Simulation summary

compound & functional & d$_{min}$ (film–substrate) [Å] & interfacial dipole [eV] \\
\hline
Al(100) on ZnGa$_2$O$_4$(100), coincidence cell 4 & r2SCAN+rVV10 & 1.77 & -0.210 \\